CaAl2Si6O16·5H2O (P21) was studied in HSE, where its calculated Eg equals 7.09 eV.
Within GGA-PBEsol, Nb5MoC6 (P-62m) is found to have a heat of formation of -0.20 eV/atom.